r²SCAN gives Zr4InSbN2 [P-6m2, no. 187] an imaginary dielectric function ε2 (interband only) at 3 eV of 13 and an imaginary dielectric function ε2 (interband only) at 5 eV of 7.1. r²SCAN predicts that the Ir-Pt compound Ir2Pt [I4/mmm, no. 139] has a modulus of elasticity in shear of 161 GPa, a Young's modulus of 415 GPa, a negative ratio of transverse to axial strain of 0.29, a ρ of 22 g cm⁻³, a bulk modulus of elasticity of 332 GPa and a universal anisotropic index of 0.08. r2SCAN+D3(BJ) predicts that Pt5S8Se2 [P-3m1, no. 164] (1 GPa) has a volume of 18.4 Å3/atom. r2SCAN+rVV10 predicts that an Immm Na2PtO2(001)/F-43m ZnSe(110) stack has a work of separation (WoS) of 0.310 J m-2, a shortest film–substrate distance of 3.12 Å and an interfacial dipole of -0.686 eV. r²SCAN gives the inner-shell 2p electrons of V atoms in VMoO5 (vanadyl molybdate) [P4/n, no. 85] (reference: vanadium, in space group 229) a core-level shift in the initial-state approximation of 1.26 eV. r2SCAN+rVV10 predicts that barium zirconium sulfide (Ba3Zr2S6) [R-3c, no. 167] has a volume of 25.4 Å3/atom. r2SCAN+U predicts that Ba3Mn2TiO9 [P63/mmc] has an energy offset ΔE to the next same-spin valence band of 0.00 eV. r²SCAN gives lithium neodymium titanium oxide (LiNdTi2O6) [Pmc21, no. 26] a largest ωLO among the polar modes of 872 cm-1. r²SCAN predicts that oxygen in an interstitial position in Zr2Si (dizirconium silicide) [I4/mcm, no. 140] has an O binding energy (one added atom) of 4.36 eV, a volume change on inserting one O atom of 8.5 Å^3 and a ΔM_tot of the cell on adding one O atom of 0.00 μB. r²SCAN gives lithium zirconium bromide (Li2ZrBr6) [P-31m, no. 162] an Eg (r2SCAN, no SOC) of 3.08 eV. r²SCAN predicts that scandium iron carbide (Sc2Fe17C2) [C2/m, no. 12] has a magnetization M of 2.00 Bohr magnetons per atom. r²SCAN predicts that the Yb-Cu compound YbCu2 [Fd-3m, no. 227] (with the lattice vectors of YbPt2) (remark: 4f moments left out) has a maximum spin magnetic moment on a single atom of 0.000 μB. r2SCAN shifted to the HSE06 gap gives Ba2ZnO3 [C2/c] a refractive index for 589 nm light polarised parallel to the a-axis of 1.96, a refractive index at 589 nm for light polarized along c of 1.99 and a refractive index nb at 589 nm of 2.01. r2SCAN with HSE06 band edges predicts that the lanthanum self-interstitial in tetragonal lanthanum vanadate [I41/amd, no. 141] (remark: further charges may be stable) has a (+3/+2) CTL above the VBM of 3.02 eV, a (+3/+2) CTL below the CBM of 1.57 eV, a (+2/+1) CTL above the VBM of 4.07 eV and a (+2/+1) CTL below the CBM of 0.51 eV. r2SCAN with spin–orbit coupling gives free carriers (electrons) in potassium cadmium antimonide (KCdSb) [P4/nmm, no. 129] (remark: The undoped crystal's own electrons and holes change the coefficient by 10 μV/K or more up to 10¹⁹ per cm³ at 300 K, up to 10²⁰ at 600 K and up to 10²⁰ at 900 K, and the second set's often at heavier doping and lower temperature too. Those values hang on the gap, and on giving electrons and holes the same relaxation time. r2SCAN usually makes a gap too narrow. HSE06 gives these bands a gap of 0.14 eV) a Seebeck coefficient (1e+18 cm⁻³ doping, 300 K) of -40 μV K⁻¹, a Seebeck coefficient (1e+19 cm⁻³ doping, 300 K) of -54 μV K⁻¹ and a Seebeck coefficient (1e+20 cm⁻³ doping, 300 K) of -47 μV K⁻¹. r²SCAN gives tungsten copper phosphide (W2CuP3) [C2/m, no. 12] an average interband contribution to Im(ε) in the 800–2500 nm range of 39. r²SCAN predicts that the Hf-Ga compound Hf2Ga [I4/mcm, no. 140] has a Vzz at the Hf nucleus of 10.9 ×10²¹ V/m², a Hf quadrupolar asymmetry parameter ηQ of 0.77, a Hf quadrupolar coupling magnitude of 888 MHz, a highest Hf NQR frequency of 178 MHz, a Vzz at the Ga nucleus of 7.55 ×10²¹ V/m² and a Ga quadrupolar asymmetry parameter ηQ of 0.00. r²SCAN predicts that the Sr-Zn-Al compound SrZn11Al [C2/m, no. 12] has a (ρλ)_max (worst transport axis) of 21.5 ×10⁻¹⁶ Ω m². HSE06, on the structure from r2SCANh, of the electrons alone, at long wavelengths gives wurtzite-stannite copper cadmium germanium sulfide a HSE06 refractive index of 2.545 and a HSE06-calculated refractive-index anisotropy Δn of 0.081. HISS gives Pb2BiSbSe5 [Cm, no. 8] (with the lattice vectors of Sn2BiSbSe5) a computed electronic band gap of 0.95 eV. HSE gives a missing silicon atom next to fluorine replacing oxygen in ZrSiO4 (zirconium silicate) [I41/amd, no. 141] (remark: F_O–v_Si can rearrange into a lower defect; shallow levels aren't counted) a min. stable charge state of -3 e. r²SCAN gives BaTeO3 (barium tellurite) [Pnma, no. 62] an average electron effective mass of 2.00 mₑ. r²SCAN predicts that the Mg-W-Al compound Mg3W2Al18 [Fd-3m, no. 227] has a computed electronic band gap of 0.00 eV. HSE06 with spin–orbit coupling predicts that the interface of GaAs with InAlAs (In content 31.25%) grown on GaAs(001) has a conduction-band offset (In0.3125Al0.6875As minus GaAs) of 0.205 eV, a valence-band offset (GaAs minus In0.3125Al0.6875As) of 0.245 eV, a computed band gap Eg of GaAs of 1.304 eV and a computed band gap Eg of In0.3125Al0.6875As of 1.754 eV.